Simulation summary

HSE06 run on diamond cubic elemental silicon (space group #227), point defect C_Si (remark: shallow levels aren't counted) finished: only stable charge = 0 e